First-principles data

Tl3Ce2ScS6 [C2/m] was studied in r2SCAN+rVV10, where its net magnetic moment equals 2.00 μB per formula unit.

Ti3ZnB4 [Pmmm] was studied in r2SCAN, where its net moment per formula unit equals 0.00 μB.